DFT results

FePt5Cu2 intermetallic (space group I4/mmm) by r2SCAN meta-GGA => n(Fe 3d) per atom summed over filled states 6.4, DOS-weighted average of E − EF over occupied Fe 3d states -4.14 eV, n(Pt 5d) per atom summed over filled states 9.0, DOS-weighted average of E − EF over occupied Pt 5d states -3.53 eV, n(Cu 3d) per atom summed over filled states 9.7, DOS-weighted average of E − EF over occupied Cu 3d states -2.49 eV
ordered TiI1.5Cl0.5 (space group Pmn2_1) by r²SCAN+U+rVV10 => n(Ti 3d) per atom summed over filled states 2.7, titanium 3d band centre (filled states only, valence band top at zero) -1.09 eV, n(I 5p) per atom summed over filled states 5.4, iodine 5p band centre (filled states only, valence band top at zero) -2.95 eV, n(Cl 3p) per atom summed over filled states 5.5, chlorine 3p band centre (filled states only, valence band top at zero) -4.53 eV
Al4C2SeS (space group I-4) by r2SCAN meta-GGA => n(Al 3p) per atom summed over filled states 1.5, n(C 2p) per atom summed over filled states 3.9, carbon 2p band centre (filled states only, valence band top at zero) -1.84 eV, n(Se 4p) per atom summed over filled states 4.6, selenium 4p band centre (filled states only, valence band top at zero) -3.06 eV, n(S 3p) per atom summed over filled states 4.7
Co5ZnGa4 intermetallic (space group P4/mmm) by r2SCAN meta-GGA => n(Co 3d) per atom summed over filled states 8.0, DOS-weighted average of E − EF over occupied Co 3d states -1.85 eV, n(Zn 3d) per atom summed over filled states 9.9, DOS-weighted average of E − EF over occupied Zn 3d states -7.24 eV, n(Ga 4s) per atom summed over filled states 1.1, DOS-weighted average of E − EF over occupied Ga 4s states -7.78 eV
C18H10FeN6Ni (space group Pnnm) by r²SCAN+rVV10 => n(Fe 3d) per atom summed over filled states 6.5, iron 3d band centre (filled states only, valence band top at zero) -1.10 eV, n(Ni 3d) per atom summed over filled states 8.6, nickel 3d band centre (filled states only, valence band top at zero) -2.30 eV, n(C 2p) per atom summed over filled states 2.6, carbon 2p band centre (filled states only, valence band top at zero) -5.25 eV
ordered In0.7Ga0.3 (space group P-1) by r2SCAN meta-GGA => n(In 5s) per atom summed over filled states 1.2, DOS-weighted average of E − EF over occupied In 5s states -4.93 eV, n(In 5p) per atom summed over filled states 1.7, DOS-weighted average of E − EF over occupied In 5p states -3.54 eV, n(Ga 4s) per atom summed over filled states 1.2, DOS-weighted average of E − EF over occupied Ga 4s states -5.84 eV
Sc3CuGa5 intermetallic (space group P-62m) by r2SCAN meta-GGA => n(Ga 4p) per atom summed over filled states 2.5, DOS-weighted average of E − EF over occupied Ga 4p states -3.44 eV
Ag5(BF4)F4 (space group I-4) by r2SCAN meta-GGA => n(Ag 4d) per atom summed over filled states 9.9, silver 4d band centre (filled states only, valence band top at zero) -1.16 eV, n(B 2p) per atom summed over filled states 0.8, boron 2p band centre (filled states only, valence band top at zero) -7.80 eV, n(F 2p) per atom summed over filled states 5.6, fluorine 2p band centre (filled states only, valence band top at zero) -4.34 eV
SrMg2Sn2 intermetallic (space group P4/nmm) by r2SCAN meta-GGA => n(Sn 5s) per atom summed over filled states 1.7, DOS-weighted average of E − EF over occupied Sn 5s states -7.63 eV, n(Sn 5p) per atom summed over filled states 4.0, DOS-weighted average of E − EF over occupied Sn 5p states -2.39 eV
calcium aluminum silicide CaAl2Si2 (space group P-3m1) by r2SCAN meta-GGA => n(Al 3p) per atom summed over filled states 2.0, DOS-weighted average of E − EF over occupied Al 3p states -4.57 eV, n(Si 3p) per atom summed over filled states 3.5, DOS-weighted average of E − EF over occupied Si 3p states -2.74 eV
yttrium scandium copper germanide Y2ScCu4Ge4 (space group Immm) by r2SCAN meta-GGA => n(Y 4d) per atom summed over filled states 2.3, DOS-weighted average of E − EF over occupied Y 4d states -2.87 eV, n(Sc 3d) per atom summed over filled states 1.8, DOS-weighted average of E − EF over occupied Sc 3d states -1.93 eV, n(Cu 3d) per atom summed over filled states 9.7, DOS-weighted average of E − EF over occupied Cu 3d states -3.40 eV
yttrium palladium phosphide Y4Pd12P (space group Im-3m) by r2SCAN meta-GGA => n(Y 4d) per atom summed over filled states 1.9, DOS-weighted average of E − EF over occupied Y 4d states -3.41 eV, n(Pd 4d) per atom summed over filled states 9.3, DOS-weighted average of E − EF over occupied Pd 4d states -3.51 eV, n(P 3p) per atom summed over filled states 3.5, DOS-weighted average of E − EF over occupied P 3p states -5.67 eV
HoRhSn intermetallic (space group P-62m) by r2SCAN meta-GGA => n(Sn 5p) per atom summed over filled states 2.8, DOS-weighted average of E − EF over occupied Sn 5p states -2.83 eV
C8H24O4P2S (space group P42/nmc) by r²SCAN+rVV10 => n(O 2p) per atom summed over filled states 5.0, oxygen 2p band centre (filled states only, valence band top at zero) -2.16 eV, n(S 3p) per atom summed over filled states 1.2, sulfur 3p band centre (filled states only, valence band top at zero) -5.40 eV
molybdenum aluminum silicide MoAlSi (space group Fdd2) by r2SCAN meta-GGA => n(Mo 4d) per atom summed over filled states 5.6, DOS-weighted average of E − EF over occupied Mo 4d states -2.52 eV, n(Al 3p) per atom summed over filled states 2.1, DOS-weighted average of E − EF over occupied Al 3p states -4.31 eV, n(Si 3p) per atom summed over filled states 2.7, DOS-weighted average of E − EF over occupied Si 3p states -4.02 eV
platinum zinc germanide Pt5Zn2Ge (space group Pbam) by r2SCAN meta-GGA => n(Pt 5d) per atom summed over filled states 9.2, DOS-weighted average of E − EF over occupied Pt 5d states -3.50 eV, n(Zn 3d) per atom summed over filled states 10, DOS-weighted average of E − EF over occupied Zn 3d states -7.39 eV, n(Ge 4s) per atom summed over filled states 1.4, DOS-weighted average of E − EF over occupied Ge 4s states -10.17 eV
C16H16Cl2O2Sn (space group Cc) by r²SCAN+rVV10 => n(C 2p) per atom summed over filled states 2.9, carbon 2p band centre (filled states only, valence band top at zero) -3.79 eV, n(O 2p) per atom summed over filled states 4.7, oxygen 2p band centre (filled states only, valence band top at zero) -3.57 eV, n(Cl 3p) per atom summed over filled states 5.1, chlorine 3p band centre (filled states only, valence band top at zero) -2.67 eV
potassium plutonium vanadium oxide K3PuV2O8 (space group C2/m) by r²SCAN+U => n(K 3p) per atom summed over filled states 6.0, potassium 3p band centre (filled states only, valence band top at zero) -13.89 eV, n(Pu 6d) per atom summed over filled states 1.1, plutonium 6d band centre (filled states only, valence band top at zero) -4.94 eV, n(Pu 5f) per atom summed over filled states 5.2, plutonium 5f band centre (filled states only, valence band top at zero) -0.64 eV
cesium sodium cerium selenide Cs4NaCe3Se8 (space group R-3m) by r²SCAN+rVV10 => n(Cs 5p) per atom summed over filled states 6.0, DOS-weighted average of E − EF over occupied Cs 5p states -8.84 eV, n(Ce 5d) per atom summed over filled states 2.0, n(Ce 4f) per atom summed over filled states 1.0, DOS-weighted average of E − EF over occupied Ce 4f states -0.96 eV, n(Se 4p) per atom summed over filled states 4.8
C7H7N5O3 (space group P-1) by r²SCAN+rVV10 => n(N 2p) per atom summed over filled states 3.6, nitrogen 2p band centre (filled states only, valence band top at zero) -5.37 eV
C15H17N3O2 (space group P-1) by r²SCAN+rVV10 => n(N 2p) per atom summed over filled states 3.2, nitrogen 2p band centre (filled states only, valence band top at zero) -5.86 eV
cesium iron vanadium fluoride CsFeVF6 (space group Imma) by r²SCAN+U => n(Cs 5p) per atom summed over filled states 6.0, cesium 5p band centre (filled states only, valence band top at zero) -8.20 eV, n(Fe 3d) per atom summed over filled states 6.1, iron 3d band centre (filled states only, valence band top at zero) -3.23 eV, n(V 3d) per atom summed over filled states 2.9, vanadium 3d band centre (filled states only, valence band top at zero) -2.83 eV
yttrium palladium arsenide YPd3As2 (space group C2/m) by r2SCAN meta-GGA => n(As 4p) per atom summed over filled states 3.7, DOS-weighted average of E − EF over occupied As 4p states -4.34 eV
Al (space group Pm-3n) by r2SCAN meta-GGA => n(Al 3p) per atom summed over filled states 2.0, DOS-weighted average of E − EF over occupied Al 3p states -4.46 eV